Within BEEF-vdW, scandium silicide (Sc5Si3) (#193) is found to have a volume of the unit cell (Z = 2) of 312.0 Å³ and a volume per atom of 19.50 Å³. Within DFT-PBEsol, Sc2Ti4O11 (C2/m) is found to have a unit cell volume of 396.9 Å³, a number of atoms in the cell of 34 and a volume per atom of 11.67 Å³. Within DFT-r2SCAN, lanthanum iron titanium sulfide (La2FeTiS6) (#225) is found to have a unit-cell volume (40 atoms) of 785.0 Å³. intermetallic Ce7Ni3 (#186) was studied in vdW-DF-cx (remark: it relaxed far from the starting structure), where its conventional cell volume equals 444.2 Å³ and its number of atoms in the cell equals 20. Within DFT-PBEsol, ytterbium(II) iodide (#62) is found to have a conventional cell volume of 432.0 Å³, a number of atoms in the cell of 12 and a volume per atom of 36.00 Å³. Zr5As2Te4 (R-3m) was studied in r2SCAN+rVV10, where its unit cell volume (hexagonal axes) equals 804.9 Å³ and its number of formula units Z equals 3. magnesium platinum oxide (MgPt3O8) (#166) was studied in BEEF-vdW, where its conventional cell volume (hexagonal axes, Z = 3) equals 470.2 Å³ and its volume per atom equals 13.06 Å³. CrB-type yttrium monosilicide was studied in rVV10, where its volume of the conventional unit cell (8 atoms) equals 175.1 Å³ and its volume per atom equals 21.89 Å³.